DFT results

compound  space group  theory  unit cell volume [Å³]  number of atoms in the cell
triclinic ZnPb4S4Se  No. 1  r²SCAN  261.8  10